{"compound": "Cr-Rh compound CrRh2", "space_group": "I4/mmm", "method": "HSE06", "cell volume V [Å³]": 76.53, "number of atoms in the cell": 6}
{"compound": "strontium pyrotantalate", "space_group": "Fd-3m", "method": "r²SCAN", "cell volume V (Z = 8) [Å³]": 1205}
{"compound": "tantalum nickel sulfide", "space_group": "Cmcm", "method": "RPBE", "remark": "it relaxed far from the starting structure", "cell volume V (32 atoms) [Å³]": 838.4}
{"compound": "CSi7", "space_group": "P-43m", "method": "LDA", "cell volume V (Z = 1) [Å³]": 134.3}
{"compound": "I3O9Y", "space_group": "P21/c", "method": "PBEsol", "cell volume V (52 atoms) [Å³]": 747.1}
{"compound": "rubidium lithium copper telluride RbLiCu2Te2", "space_group": "P-3m1", "method": "WC", "cell volume V [Å³]": 142.6, "number of atoms in the cell": 6}
{"compound": "Ba4SiGeS4Se4", "space_group": "Pm", "method": "PBEsol", "cell volume V (14 atoms) [Å³]": 391.0}
{"compound": "yttrium cobalt boride YCo3B2", "space_group": "P6/mmm", "method": "revTPSS", "cell volume V [Å³]": 63.36, "number of atoms in the cell": 6}
{"compound": "calcium ferrite-type CaAl2O4", "method": "r²SCAN", "cell volume V [Å³]": 263.5, "number of formula units Z": 4, "volume per atom [Å³]": 9.410}
{"compound": "CaMn2NaO12Y2Zr2", "space_group": "P1", "method": "r²SCAN", "cell volume V (40 atoms) [Å³]": 469.6, "volume per atom [Å³]": 11.74}
{"compound": "C12H6N18ORb2", "space_group": "C2/c", "method": "r2SCAN+rVV10", "cell volume V (Z = 4) [Å³]": 1989, "volume per atom [Å³]": 12.75}
{"compound": "Cu2Zn3O5", "space_group": "Imm2", "method": "PBEsol", "remark": "doubtful", "cell volume V [Å³]": 231.3, "number of atoms in the cell": 20}
{"compound": "Cu-Sn-Bi compound CuSnBi2", "space_group": "I-42d", "method": "PBEsol", "cell volume V (Z = 4) [Å³]": 510.4}
{"compound": "zirconium tantalum carbide ZrTaC2", "space_group": "R-3m", "method": "SevenNet-0 (machine-learned potential)", "cell volume V (hexagonal axes) [Å³]": 291.6, "number of formula units Z": 6}
{"compound": "Cl2EuH2Sr", "space_group": "P4mm", "method": "r²SCAN", "cell volume V (Z = 1) [Å³]": 114.6, "volume per atom [Å³]": 19.10}
{"compound": "niobium ruthenium boride NbRuB3", "space_group": "Cmcm", "method": "PBEsol", "cell volume V [Å³]": 185.8, "number of atoms in the cell": 20}
{"compound": "ZrCuSiAs", "space_group": "P4/nmm", "method": "r²SCAN", "cell volume V (Z = 2) [Å³]": 129.4}
{"compound": "Zr-Fe-Co-Ga compound Zr3FeCo2Ga3", "space_group": "P-62m", "method": "PBEsol", "cell volume V [Å³]": 136.1, "number of formula units Z": 1}
{"compound": "Rh2HfAl", "space_group": "Fm-3m", "method": "r²SCAN", "cell volume V (Z = 4) [Å³]": 245.4, "volume per atom [Å³]": 15.34}
{"compound": "Ru-Co-Cu-Al compound RuCo2Cu2Al5", "space_group": "Amm2", "method": "PBEsol", "cell volume V (Z = 2) [Å³]": 246.0}
{"compound": "aluminum indium fluoride AlInF4", "space_group": "C2/c", "method": "PBEsol", "cell volume V [Å³]": 321.7, "number of formula units Z": 4}
{"compound": "body-centered cubic niobium metal", "method": "PET-OMat-S (machine-learned potential)", "cell volume V [Å³]": 36.58, "number of atoms in the cell": 2}
{"compound": "Ba2CuO4", "space_group": "I4/mmm", "method": "SevenNet-l3i5 (machine-learned potential)", "cell volume V (Z = 2) [Å³]": 218.3, "volume per atom [Å³]": 15.59}
{"compound": "ZrV2O7", "space_group": "R-3m", "method": "HSE06", "cell volume V (hexagonal axes) [Å³]": 587.4, "number of atoms in the cell": 30}